Calculated properties

LaCoSi (P4/nmm, no. 129) by PBEsol → unit-cell volume (Z = 2) 114.4 Å³
Ruddlesden-Popper Ba2SnO4 (I4/mmm) by optB88-vdW → volume of the conventional unit cell 241.4 Å³, number of atoms in the cell 14
Ca2GaTaO6 (I4/m, no. 87) by PBEsol → volume of the unit cell (Z = 2) 230.4 Å³
Zr3NbMoWN6 (Cm, no. 8) by optB88-vdW → unit cell volume 279.2 Å³, number of atoms in the cell 24, volume per atom 11.63 Å³
B1 calcium oxide by r2SCAN → unit cell volume 110.2 Å³, number of formula units Z 4
Pb2ZnO3 (Immm) by HSE06 → unit cell volume (12 atoms) 186.6 Å³
Mg2STe (I-42d, no. 122) by MACE-MPA-0 (machine-learned potential) → cell volume V 454.7 Å³, number of formula units Z 4
Na4Li4HfTiO8 (P-1, no. 2) by r2SCAN → cell volume 204.1 Å³, number of formula units Z 1
Ti6Rh7Al16 (Fm-3m, no. 225) by r2SCAN → unit cell volume 1747 Å³, number of atoms in the cell 116
Co2PtPdNi4 (Pmm2, no. 25) by r2SCAN → volume of the unit cell (Z = 1) 95.52 Å³
sodium oxide (Pn-3m, no. 224) by r2SCAN → unit-cell volume 124.0 Å³, number of atoms in the cell 6, volume per atom 20.67 Å³
Ga3BN4 (P-43m) by PBEsol → unit cell volume 78.19 Å³, number of atoms in the cell 8
PbHg2F4 (P4/nmm, no. 129) by r2SCAN → cell volume 245.3 Å³, number of atoms in the cell 14, volume per atom 17.52 Å³
BiInS2 (P6_3/mmc, no. 194) by optB86b-vdW → cell volume 208.6 Å³, number of formula units Z 2, volume per atom 26.07 Å³
NbPt3 (P21/m) by SCAN → unit cell volume (16 atoms) 245.4 Å³, volume per atom 15.34 Å³
NaPbBiS3 (P2_1/m, no. 11) by r2SCAN+rVV10 → volume of the conventional unit cell (12 atoms) 294.5 Å³
Ge2Sb2Te5 (R3m) by rev-vdW-DF2 → conventional cell volume (hexagonal axes) 829.9 Å³, number of atoms in the cell 27
Ca3Pd2Zn2As4 (P-3m1) by r2SCAN → volume of the unit cell 233.3 Å³, number of formula units Z 1, volume per atom 21.21 Å³
La2YScO6 (P3m1) by SevenNet-l3i5 (machine-learned potential) → unit cell volume 147.5 Å³, number of atoms in the cell 10
BiGa7(BF4)8 (I-42m, no. 121) by r2SCAN → cell volume V 1538 Å³, number of formula units Z 2
ZrTa7C4 (P3m1, no. 156) by r2SCAN+SOC → unit cell volume (12 atoms) 169.7 Å³
Ti (Fm-3m) by r2SCAN → unit cell volume (4 atoms) 69.34 Å³
Sn3GeTe2Se2 (Cm, no. 8) by PBEsol → cell volume 447.1 Å³, number of formula units Z 2, volume per atom 27.94 Å³
ReFeCoGe (F-43m, no. 216) by r2SCAN → volume of the unit cell (16 atoms) 199.4 Å³